Computed values

α′-InAg₃ (Pm3̄m), uniaxial strain ε = +0.5% along [111] by DFT-PBEsol (remark: doubtful: the k-mesh, or the interpolation on it, may be too coarse) → lowest zone-center optical phonon frequency (negative if imaginary) 96.65 cm⁻¹
TaCr2 (Fd-3m) by PET-OMat-S (machine-learned potential) → lowest zone-center optical phonon frequency (negative if imaginary) 152.4 cm⁻¹